First-principles data

ZrW2S5Se [Cm, no. 8]; r2SCAN+rVV10; lowest optical phonon frequency at Γ (imaginary shown as negative) 58.17 cm^-1
Fe4HfSi3 [P4/mmm], -3% biaxial strain in the (001) plane; GGA-PBEsol; lowest optical phonon frequency at Γ (imaginary shown as negative) 171.7 cm^-1
La3AlO [P4/mmm, no. 123]; MACE-MPA-0 (machine-learned potential); lowest optical phonon frequency at Γ (imaginary shown as negative) 70.65 cm^-1
lithium niobite (LiNbO2), +1% (10-10) biaxial strain; HISS; lowest optical phonon frequency at Γ (imaginary shown as negative) 64.56 cm^-1
Ga2AlP2As [Cm, no. 8], +1.6% strain along [100], no Poisson relaxation; r2SCAN meta-GGA; lowest optical phonon frequency at Γ (imaginary shown as negative) 70.85 cm^-1; average high-frequency dielectric constant 9.263; static refractive index n(0) averaged over directions 3.043
Pb4SnTe5 [Immm, no. 71]; GGA-PBEsol; lowest optical phonon frequency at Γ (imaginary shown as negative) 27.81 cm^-1
RhAl3S6 [R-3, no. 148]; DFT-LDA; lowest optical phonon frequency at Γ (imaginary shown as negative) 144.4 cm^-1
MnF2Cl2 [P2/c, no. 13], at p = 4.5 GPa; rVV10; lowest optical phonon frequency at Γ (imaginary shown as negative) 88.59 cm^-1
Sn4Ge7Si [P3m1, no. 156], -3% (0001) biaxial strain; GGA-PBEsol; lowest optical phonon frequency at Γ (imaginary shown as negative) 23.00 cm^-1
Ca4Cu3AuGa2 [Cm, no. 8]; GGA-PBEsol; lowest optical phonon frequency at Γ (imaginary shown as negative) 62.13 cm^-1
barium aluminum niobate (Ba2AlNbO6) [Fm-3m, no. 225]; SevenNet-0 (machine-learned potential); lowest optical phonon frequency at Γ (imaginary shown as negative) 124.9 cm^-1
B4PAsSb2 [Pmm2, no. 25]; GGA-PBEsol; lowest optical phonon frequency at Γ (imaginary shown as negative) 108.3 cm^-1